DFT results

Calculations on the (101) surface of Ta4IrCo (space group P4/mcc) (9.8 Å film) with HSE06 (remark: doubtful: it includes the strain energy of another functional's geometry) yield a surface energy σ of 2.87 J m-2.